Calculated properties

r²SCAN+D3(BJ) gives Al$_{4}$S$_{3}$Se$_{3}$ (No. 10) a unit cell volume (10 atoms) of 200.5 Å³.
r²SCAN gives WRh$_{3}$ (No. 59) a unit cell volume (Z = 2) of 112.6 Å³.
GGA-PBEsol gives HfAu (No. 123) a unit cell volume (2 atoms) of 37.35 Å³ and a volume per atom of 18.67 Å³.
SevenNet-0 (machine-learned potential) predicts that Li$_{4}$H$_{3}$O$_{3}$Br (No. 11) has a unit cell volume (Z = 2) of 274.3 Å³.
r²SCAN+rVV10 gives Li$_{8}$Al (No. 139) a unit cell volume (Z = 2) of 340.6 Å³ and a volume per atom of 18.92 Å³.
r²SCAN gives Ta$_{2}$B$_{9}$ (No. 189) a unit cell volume of 90.31 Å³ and a number of formula units Z of 1.
PET-OMAD-S (machine-learned potential) predicts that Heusler ZrNi$_{2}$Al has a unit cell volume of 221.9 Å³ and a number of atoms in the cell of 16.
r²SCAN+rVV10 predicts that Sb$_{2}$B$_{3}$N$_{3}$TeI (No. 155) has a unit cell volume (hexagonal axes, 60 atoms) of 1278 Å³.
DFT-LDA predicts that Cs$_{2}$FI (No. 127) has a unit cell volume (8 atoms) of 291.5 Å³.
r²SCAN+D4 gives TiBr$_{2}$ (No. 194) a unit cell volume of 145.7 Å³, a number of atoms in the cell of 6 and a volume per atom of 24.28 Å³.
r²SCAN+rVV10 predicts that ZnAlPSe (No. 160) has a unit cell volume (hexagonal axes) of 255.2 Å³, a number of atoms in the cell of 12 and a volume per atom of 21.27 Å³.
r²SCAN gives LaIr$_{2}$Zn$_{2}$B (No. 123) a unit cell volume of 98.59 Å³ and a number of atoms in the cell of 6.
SevenNet-l3i5 (machine-learned potential) gives Ta$_{2}$VMoC$_{4}$ (No. 160) a unit cell volume (hexagonal axes) of 253.4 Å³, a number of atoms in the cell of 24 and a volume per atom of 10.56 Å³.
HSE gives MgYAlSn$_{2}$ (No. 156) a unit cell volume (5 atoms) of 130.5 Å³ and a volume per atom of 26.10 Å³.
revPBE predicts that RuPtNi$_{2}$Si$_{4}$ (No. 6) has a unit cell volume of 109.3 Å³ and a number of formula units Z of 1.
r²SCAN predicts that Ba$_{7}$MgIr$_{8}$F$_{48}$ (No. 2) has a unit cell volume (Z = 1) of 905.6 Å³ and a volume per atom of 14.15 Å³.